Simulation summary

r2SCAN predicts that Li2Cu(CN)3 (Cm, monoclinic) has a cell volume V (18 atoms) of 234.9 Å³.

r2SCAN gives Li3MgNiO2F3 (P4/nmm) a cell volume V (Z = 2) of 171.6 Å³.

HSE06 gives HfMnPdRh (F-43m) a cell volume V of 261.9 Å³, a number of formula units Z of 4 and a volume per atom of 16.37 Å³.

r2SCAN gives Cs2Rb3KAt6 (Cm, monoclinic) a cell volume V of 1345 Å³, a number of atoms in the cell of 24 and a volume per atom of 56.03 Å³.

PBEsol gives α-quartz germania a cell volume V (9 atoms) of 122.6 Å³.

r2SCAN predicts that Fe2As (diiron arsenide) (P4/nmm, tetragonal) has a cell volume V of 83.88 Å³ and a number of atoms in the cell of 6.

PBEsol gives FeTeS (Pmn2_1, orthorhombic) a cell volume V (6 atoms) of 99.62 Å³.

r2SCAN predicts that CdHg4S2Se3 (Imm2, orthorhombic) has a cell volume V (20 atoms) of 561.8 Å³.

r2SCAN predicts that TiCo4Ge6 (I-42m) has a cell volume V of 315.6 Å³ and a number of formula units Z of 2.

r2SCAN predicts that α-calcium has a cell volume V (4 atoms) of 172.6 Å³.

PBEsol gives Al2Ga2N3As (P3m1, trigonal) a cell volume V (8 atoms) of 106.8 Å³ and a volume per atom of 13.35 Å³.

r²SCAN+rVV10 gives Ca3Th2PuP6 (C2/m, monoclinic) a cell volume V (Z = 2) of 598.1 Å³.

r²SCAN+U+rVV10 gives Ta2VO7 (Cmmm) a cell volume V (20 atoms) of 247.6 Å³ and a volume per atom of 12.38 Å³.

r2SCAN predicts that Fe3Pt4Cu (P4/mmm, tetragonal) has a cell volume V of 110.3 Å³ and a number of formula units Z of 1.

r²SCAN+rVV10 predicts that CaMnIrO6 (P2_1, monoclinic) has a cell volume V (18 atoms) of 198.9 Å³.

MACE-MPA-0 (machine-learned potential) predicts that CeN (Fm-3m) has a cell volume V (Z = 4) of 128.4 Å³ and a volume per atom of 16.06 Å³.